Simulation summary

[r²SCAN+rVV10] a-In2O3-Ga2O3-SnO2-WO3 (22.6 mol% SnO2, 16.9 mol% Ga2O3 and 16.1 mol% WO3, balance In2O3) (remark: a learned potential made the glass): Cahill-Pohl minimum thermal conductivity at 300 K = 0.90 W/(m K), Cahill-Pohl minimum thermal conductivity at high temperature = 0.99 W/(m K), longitudinal speed of sound = 4.85 km/s, transverse speed of sound = 2.48 km/s
[r²SCAN+rVV10] amorphous Zn56Si30Sn14 oxide (remark: a learned potential made the glass): Cahill-Pohl minimum thermal conductivity at 300 K = 0.95 W/(m K), Cahill-Pohl minimum thermal conductivity at high temperature = 1.1 W/(m K), longitudinal speed of sound = 5.05 km/s, transverse speed of sound = 2.61 km/s
[r²SCAN+rVV10] amorphous Y2O3/SrO-doped HfO2 (12.4 mol% Y2O3 and 9 mol% SrO) (remark: a learned potential made the glass): Cahill-Pohl minimum thermal conductivity at 300 K = 0.86 W/(m K), Cahill-Pohl minimum thermal conductivity at high temperature = 0.94 W/(m K), longitudinal speed of sound = 4.62 km/s, transverse speed of sound = 2.36 km/s
[r²SCAN+rVV10] amorphous In6Se67S27 (remark: a learned potential made the glass; its conductivities tend to be high): Cahill-Pohl minimum thermal conductivity at 300 K = 0.25 W/(m K), Cahill-Pohl minimum thermal conductivity at high temperature = 0.25 W/(m K), longitudinal speed of sound = 2.11 km/s, transverse speed of sound = 1.12 km/s